DFT results

- LaMgP<sub>2</sub>Pt<sub>2</sub> [P-3m1]: r²SCAN real dielectric function ε<sub>1</sub>(633 nm) 1.8, imaginary relative permittivity (2nk) at 633 nm 11
- Ga<sub>2</sub>LaPdRh [P4/nmm]: r²SCAN N(E<sub>F</sub>) 0.44 per eV per atom
- AsLaSeSr [R3m], Bi substitutional on Se (Bi<sub>Se</sub>), 1 out of 7: PBEsol substitution energy E<sub>sub</sub> 3.16 eV
- Rb4Au2BiSb [Amm2]: r²SCAN r²SCAN bandgap excluding SOC 1.41 eV
- CaCsO<sub>9</sub>P<sub>3</sub> [Pnma]: r²SCAN electric field gradient V<sub>zz</sub> at Cs -5.66 ×10²¹ V/m², Cs-site field-gradient asymmetry parameter 0.91, Cs quadrupolar coupling constant C<sub>Q</sub> (absolute value) 0.469 MHz, highest-frequency Cs NQR line 0.092 MHz, electric field gradient V<sub>zz</sub> at Ca -0.37 ×10²¹ V/m², Ca-site field-gradient asymmetry parameter 0.12
- Ag<sub>2</sub>BeS<sub>4</sub>Sn [I-42m], (100) surface plane, film thickness 10.5 Å: PBEsol surface ionization potential (IP) 5.36 eV
- IrCu8 [I4/mmm], +1.5% uniaxial strain along [110]: r²SCAN lowest zone-centre optic mode frequency (negative when imaginary) 123.0 cm⁻¹
- FeAl3 [P42/mnm], at 300 K: r²SCAN phonon frequency below which 50% of the heat is carried 81 cm⁻¹, phonon frequency below which 90% of the heat is carried 225 cm⁻¹
- Cu<sub>2</sub>Sb<sub>2</sub>Th [P-3m1], biaxially strained by +2.25% in the (0001) plane: r²SCAN atomic volume 24.3 Å^3/atom
- Ca<sub>4</sub>NiO<sub>6</sub> [R-3c], p-type conduction: r2SCAN+U with spin–orbit coupling (remark: The holes are so heavy that they may hop rather than move in bands, which the calculation assumes) thermoelectric power (TEP) at 300 K with doping of 1e+18 per cubic centimetre 781 uV/K, thermoelectric power (TEP) at 300 K with doping of 1e+19 per cubic centimetre 583 uV/K, thermoelectric power (TEP) at 300 K with doping of 1e+20 per cubic centimetre 385 uV/K, thermoelectric power (TEP) at 300 K with doping of 1e+21 per cubic centimetre 193 uV/K
- CaInNi<sub>5</sub> [R-3m]: r²SCAN NN Ni–Ni separation 2.40 angstrom, Ni–In nearest-neighbor distance 2.61 angstrom, Ca–Ni nearest-neighbor distance 2.79 angstrom
- MoPtSi [Cmmm]: r²SCAN formation energy per atom -0.21 eV atom⁻¹
- LaNi2Si2 [I4/mmm], (101) surface, ending in half a plane of La over Ni: r²SCAN vacuum work function 2.84 eV
- scheelite-type CaF<sub>4</sub>Zn, Zn-on-Ca antisite (Zn<sub>Ca</sub>): HSE06 (+/0) level relative to the valence band maximum 0.72 eV, (+/0) level's depth below the conduction band minimum 7.03 eV
- Ba<sub>2</sub>CuF<sub>2</sub>O<sub>2</sub> [I4/mmm], [110]–[001] shear strain: +3.6%: SevenNet-l3i5 (machine-learned potential) lowest zone-centre optic mode frequency (negative when imaginary) 81.50 cm⁻¹
- BrCsF<sub>3</sub>Sb [P-1]: r²SCAN occupation n_4p per Br atom 5.6, VBM-referenced center of mass of the occupied Br 4p partial DOS -0.81 eV, occupation n_2p per F atom 5.6, VBM-referenced center of mass of the occupied F 2p partial DOS -3.91 eV